Computed values

Calculations on cubic tin telluride with DFT-PBEsol yield a unit-cell volume (Z = 4) of 248.9 Å³ and a volume per atom of 31.11 Å³.
With vdW-DF-cx, we obtain for rock-salt CaTe (space group Fm-3m) a volume of the unit cell of 252.1 Å³, a number of atoms in the cell of 8 and a volume per atom of 31.51 Å³.
Calculations on rhombohedral BaSn3O4 (space group R3m) with DFT (r2SCAN) yield a cell volume V (hexagonal axes) of 493.2 Å³ and a number of atoms in the cell of 24.
With MS2, we obtain for filled skutterudite LaFe4P12 a unit cell volume (Z = 2) of 471.5 Å³.
With DFT (LDA), we obtain for Y2Se3 (space group P-3m1) a volume of the unit cell of 125.2 Å³ and a number of atoms in the cell of 5.
Calculations on anatase TiO2 (space group I41/amd) with rigid-ion Morse (force field) yield a unit cell volume of 137.0 Å³, a number of atoms in the cell of 12 and a volume per atom of 11.41 Å³.
With DFT-PBEsol, we obtain for monoclinic Sc2GeSiO7 (space group Cm) a unit cell volume (Z = 2) of 261.9 Å³.
Calculations on monoclinic Sc4GaN5 (space group C2/m) with HISS yield a unit-cell volume of 217.0 Å³, a number of formula units Z of 2 and a volume per atom of 10.85 Å³.
Calculations on Ni5Zn4Ge2 (space group Immm) with DFT (r2SCAN) yield a unit cell volume (Z = 2) of 274.8 Å³.
With r²SCAN+D3(BJ), we obtain for monoclinic Sb4Sc3BiSe6Te6 (space group Pm) a volume of the conventional unit cell (Z = 1) of 574.2 Å³ and a volume per atom of 28.71 Å³.
Calculations on Ce2SnSiO8 (space group I-4m2) with DFT-PBE yield a conventional cell volume of 343.0 Å³ and a number of formula units Z of 2.
Calculations on SrTaNO2 (space group P4mm) with hybrid DFT (HSE06) yield a unit cell volume (Z = 1) of 67.36 Å³.
With DFT-PBE, we obtain for hexagonal ScBeSi (space group P-6m2) a cell volume of 45.30 Å³ and a number of formula units Z of 1.
Calculations on Pd2CuAl3 (space group P-3m1) with hybrid DFT (HSE06) yield a unit-cell volume of 83.34 Å³, a number of formula units Z of 1 and a volume per atom of 13.89 Å³.
Calculations on trigonal Sc2AlN3 (space group P-3m1) with DFT-PBE yield a unit cell volume of 63.08 Å³ and a number of atoms in the cell of 6.
Calculations on hexagonal PbGeSe2 (space group P-6m2) with rVV10 yield a unit cell volume (Z = 2) of 275.7 Å³.
Calculations on HfTiTe6 (space group Pm) with HSE06+D3(BJ) yield a conventional cell volume of 206.2 Å³, a number of formula units Z of 1 and a volume per atom of 25.77 Å³.
Calculations on monoclinic ordered TlHg0.5Zn0.5Cl3 (space group C2/m) with r²SCAN+rVV10 yield a volume of the unit cell of 516.6 Å³ and a number of atoms in the cell of 20.
Calculations on orthorhombic BaSc2S4 (space group Pnma) with DFT (r2SCAN) yield a volume of the unit cell of 639.8 Å³ and a number of formula units Z of 4.
With HSE03+SOC, we obtain for AgCd (space group P4/mmm) a conventional cell volume of 38.40 Å³, a number of atoms in the cell of 2 and a volume per atom of 19.20 Å³.
With SCAN, we obtain for Ba2SSe (space group P4/mmm) a volume of the unit cell of 140.3 Å³ and a number of atoms in the cell of 4.
Calculations on cubic Y3PbS4 (space group Pm-3m) with DFT-PBEsol yield a volume of the unit cell (8 atoms) of 173.3 Å³.
Calculations on rhombohedral Sc3Pd2Au5Zn4 (space group R-3m) with DFT (r2SCAN) yield a unit-cell volume (hexagonal axes, Z = 3) of 700.1 Å³.
With r²SCAN+U, we obtain for CoRh3O6 (space group I41/amd) a unit cell volume (80 atoms) of 936.8 Å³.
With hybrid DFT (HSE06), we obtain for rhombohedral Hg4Sr3ZnO8 (space group R-3m) a unit cell volume (hexagonal axes, Z = 3) of 887.7 Å³.
Calculations on rhombohedral Al2CTe (space group R3m) with DFT-PBEsol yield a volume of the conventional unit cell (hexagonal axes, Z = 3) of 227.3 Å³ and a volume per atom of 18.94 Å³.
With DFT-PBEsol, we obtain for hexagonal ScPdSi (space group P-6m2) a unit cell volume (6 atoms) of 96.98 Å³ and a volume per atom of 16.16 Å³.
Calculations on orthorhombic indium(I) iodide (InI) (space group Cmcm) with rev-vdW-DF2 yield a cell volume (Z = 4) of 296.2 Å³.
With r²SCAN+rVV10, we obtain for triclinic C12H9BBr6MoN4O2 (space group P-1) a unit cell volume of 1022 Å³, a number of formula units Z of 2 and a volume per atom of 14.60 Å³.
With AM05, we obtain for rhombohedral ZnPbF6 (space group R-3) a volume of the conventional unit cell (hexagonal axes, Z = 3) of 336.9 Å³.
With DFT (r2SCAN), we obtain for hexagonal ZnSc4N3 (space group P6_3/mmc) a unit cell volume (16 atoms) of 217.3 Å³.
With r²SCAN+rVV10, we obtain for monoclinic CdMnI4 (space group C2/m) a volume of the conventional unit cell of 419.2 Å³ and a number of formula units Z of 2.